First-principles data

compound	space group	system	method	isomer shift against Ru metal (Ru) [mm/s]	quadrupole coupling (Ru) [mm/s]	field gradient Vzz (Ru) [×10²¹ V/m²]	field gradient's asymmetry (Ru)
ZrRuB4	Cmmm	Mössbauer signal from 99Ru nuclei	DFT (r2SCAN)	-0.26	0.05	0.70	0.12
Mg2FeRuP2	Ibam	Mössbauer signal from 99Ru nuclei	DFT (r2SCAN)	-0.44	0.32	4.12	0.57
PrRu2Si2	I4/mmm	99Ru Mössbauer spectrum	DFT (r2SCAN)	-0.30	0.45	5.75	0.00
Ti5Mn4Ru	P4/mmm	Mössbauer signal from 99Ru nuclei	DFT (r2SCAN)	0.07	0.05	0.59	0.00
RuPt2Al4	R-3m	Mössbauer signal from 99Ru nuclei	DFT (r2SCAN)	-0.57	-0.09	-1.18	0.00
Hf2RuIn	P4/mmm	Mössbauer signal from 99Ru nuclei	DFT (r2SCAN)	0.04	0.25	3.23	0.00
Ba8RuAg2	C2/m	Mössbauer signal from 99Ru nuclei	r2SCAN+rVV10	0.13	-0.13	-1.70	0.09
CaNbRu	P4/nmm	99Ru Mössbauer spectrum	DFT (r2SCAN)	0.37	-0.17	-2.26	0.00
Sc3RuSi3	Pnma	99Ru Mössbauer spectrum	DFT (r2SCAN)	-0.24	-0.14	-1.78	0.37